intermetallic TiTaWAl (No. 47) by HISS → cell volume 64.66 Å³, number of atoms in the cell 4
PbTe2 (lead telluride) (No. 140) by r2SCAN → volume of the conventional unit cell 405.7 Å³, number of atoms in the cell 12